DFT results

formula, space group, method, result
CaMn2(P2O7)2, P1, r2SCAN+U, net magnetization 0.31 T
La2TiO5(001) [Pnma]/Cu2SiSe3(010) [Cc] stack, -, r2SCAN+rVV10 with HSE06 band edges, valence-band edge of La2TiO5 above that of Cu2SiSe3 -2.79 eV; conduction-band edge of La2TiO5 above that of Cu2SiSe3 0.89 eV